Calculated properties

At the r2SCAN level, Bi1 Ge2 Li1 O6 (C2/c) shows an energy above hull (E_hull) of 63 meV atom⁻¹, a cohesive energy of 4.61 eV per atom, a mass density of 5.53 g/cm³ and a spin-orbit-corrected formation energy per atom of -1.694 eV per atom. According to r2SCAN+rVV10, C18H24K2O8S2 (P-1) has an energy above hull (E_hull) of 119 meV atom⁻¹, a cohesive energy of 4.67 eV per atom and a mass density of 1.63 g/cm³. According to r2SCAN+rVV10, Sr4TeSe3 (P2/c) has an energy above hull (E_hull) of 17 meV atom⁻¹, a cohesive energy of 4.58 eV per atom, a mass density of 4.63 g/cm³ and a spin-orbit-corrected formation energy per atom of -2.281 eV per atom. At the r2SCAN+rVV10 level, C4H14CaN2O7 (P-1) shows an energy above hull (E_hull) of 76 meV atom⁻¹, a cohesive energy of 4.34 eV per atom and a mass density of 1.62 g/cm³. At the r2SCAN+rVV10 level, As3 Ba8 I4 P1 (R-3m) shows an energy above hull (E_hull) of 1 meV atom⁻¹, a cohesive energy of 4.02 eV per atom, a mass density of 4.72 g/cm³ and a spin-orbit-corrected formation energy per atom of -1.738 eV per atom. At the r2SCAN level, Ba2 H6 Pt1 (Cmce) shows an energy above hull (E_hull) of 0.0 meV atom⁻¹, a cohesive energy of 3.31 eV per atom, a mass density of 6.07 g/cm³ and a spin-orbit-corrected formation energy per atom of -0.666 eV per atom. At the r2SCAN level, As1 Cu2 K1 S3 (P-1) shows an energy above hull (E_hull) of 12 meV atom⁻¹, a cohesive energy of 3.48 eV per atom and a mass density of 3.88 g/cm³. According to r2SCAN+rVV10, C18H12CrN3O2 (P-1) has an energy above hull (E_hull) of 242 meV atom⁻¹, a cohesive energy of 5.41 eV per atom and a mass density of 1.68 g/cm³. According to r2SCAN, Na4Y3InO8 (R-3m) has an energy above hull (E_hull) of 30 meV atom⁻¹, a cohesive energy of 5.34 eV per atom and a mass density of 4.65 g/cm³. According to r2SCAN+rVV10, Ag1 Hf1 S1 Se2 Tl1 (P2_1/m) has an energy above hull (E_hull) of 0.0 meV atom⁻¹, a cohesive energy of 4.45 eV per atom, a mass density of 7.84 g/cm³ and a spin-orbit-corrected formation energy per atom of -0.977 eV per atom. At the r2SCAN+rVV10 level, Ag1 At4 Ga1 (I-4) shows an energy above hull (E_hull) of 0.0 meV atom⁻¹, a mass density of 6.84 g/cm³ and a spin-orbit-corrected formation energy per atom of -0.209 eV per atom. At the r2SCAN level, F5 Rb1 Sb1 Tl1 (Cmcm) shows an energy above hull (E_hull) of 20 meV atom⁻¹, a cohesive energy of 3.75 eV per atom, a mass density of 5.63 g/cm³ and a spin-orbit-corrected formation energy per atom of -2.498 eV per atom. According to r2SCAN+rVV10, C11H9N5O (P2_1) has an energy above hull (E_hull) of 221 meV atom⁻¹, a cohesive energy of 5.16 eV per atom and a mass density of 1.55 g/cm³. At the r2SCAN level, Ca2 N6 Np1 Y3 (C2/m) shows an energy above hull (E_hull) of 20 meV atom⁻¹, a cohesive energy of 5.83 eV per atom, a mass density of 6.28 g/cm³ and a spin-orbit-corrected formation energy per atom of -1.705 eV per atom. At the r2SCAN+rVV10 level, Ca2 Cl8 In1 Na1 (P2/m) shows an energy above hull (E_hull) of 26 meV atom⁻¹, a cohesive energy of 3.78 eV per atom and a mass density of 2.66 g/cm³. According to r2SCAN, Ag1 Ba2 Na1 O4 (P4/mmm) has an energy above hull (E_hull) of 0.0 meV atom⁻¹, a cohesive energy of 4.29 eV per atom and a mass density of 5.82 g/cm³.